{"compound": "Zn3Ir4Te9", "space_group": "R3", "method": "r²SCAN", "unit-cell volume (hexagonal axes, Z = 3) [Å³]": 1191}
{"compound": "WTaAs3", "space_group": "C2/m", "method": "r²SCAN", "cell volume V [Å³]": 366.9, "number of atoms in the cell": 20}
{"compound": "Eu2HBr4", "space_group": "R-3m", "method": "r²SCAN", "cell volume (hexagonal axes, 42 atoms) [Å³]": 1203}
{"compound": "C2H4Cl2", "space_group": "Pnma", "method": "r²SCAN+rVV10", "cell volume [Å³]": 396.8, "number of formula units Z": 4, "volume per atom [Å³]": 12.40}